First-principles data

| formula | space group | case | theory | remark | result |
|---|---|---|---|---|---|
| m-HfO2 | - | N atom occupying an O lattice site adjacent to a F atom occupying an O lattice site | DFT-r2SCAN | - | energy of the lowest-lying structure found with net charge 0 and pair distance 4.81 Å, referenced to the closest pair 0.21 eV |
| LaVO4 | No. 14 | - | r2SCAN with HSE06 band edges | only lower bounds | Fermi-level limit for hole doping measured upward from the top of the valence band 1.79 eV; n-type doping limit (E_CBM − EF) 0.05 eV |
| PdC10N2H8I2Cl2 | No. 2 | - | DFT-HSE06 | - | computed electronic band gap 3.6 eV |
| Sn3Te | No. 123 | - | r2SCAN+rVV10 | - | plasma frequency ωp 6.61 eV; rms Fermi velocity ⟨v_F²⟩^(1/2) 11.5 ×10⁵ m/s; ρ·λ 13.9 ×10⁻¹⁶ Ω m²; plasma frequency along the direction where it is lowest 6.43 eV; ħω_p (max) 6.96 eV; resistivity × MFP along the best axis 12.9 ×10⁻¹⁶ Ω m² |
| LiNpBr4 | No. 74 | - | r2SCAN+rVV10 | - | energy separation to the next valence band of the same spin 0.00 eV |
| Ti4CBi2 | No. 55 | - | DFT-r2SCAN | - | (ρλ)_max (worst transport axis) 34.2 ×10⁻¹⁶ Ω m²; spin polarization of the current -10 % |
| Sr4SnBi | P4/mmm | - | DFT-r2SCAN | - | elastic tensor component C11 47.5 GPa; elastic tensor component C12 22.4 GPa; elastic tensor component C13 11.3 GPa; elastic tensor component C33 57.8 GPa; elastic tensor component C44 12.2 GPa; elastic tensor component C66 23.7 GPa |
| KCaBr2Cl | No. 63 | - | r2SCAN+rVV10 | - | energy above the convex hull 0.0 meV atom⁻¹; E_coh per atom 3.84 eV/atom; D_calc 3.06 g/cc |
| WTeO6 | No. 147 | - | MACE-MPA-0 (machine-learned potential) | - | transverse sound velocity vt of the polycrystalline aggregate 3.658 km/s; θD from the mean sound velocity 507.4 K |
| MgOs3B4 | No. 63 | - | HSE06 + SOC | - | Sa (undoped, 300 K) -3 μV/K; Sa (undoped, 600 K) -5 μV/K; Sa (undoped, 900 K) -6 μV/K; undoped thermopower at 300 K with ∇T along b 5 μV/K; undoped thermopower at 600 K with ∇T along b 11 μV/K; undoped thermopower at 900 K with ∇T along b 17 μV/K |
| CaAgZn | C2/m | - | DFT-r2SCAN | - | real part of the dielectric constant at a wavelength of 633 nm -13; imaginary dielectric function ε2(633 nm) 16 |
| Cs3KAu2H6 | P-3m1 | - | r2SCAN+rVV10 | - | energy above the convex hull 51 meV atom⁻¹; E_coh per atom 2.34 eV/atom; D_calc 4.92 g/cc; formation energy E_f calculated with spin–orbit coupling (SOC) -0.266 eV/atom |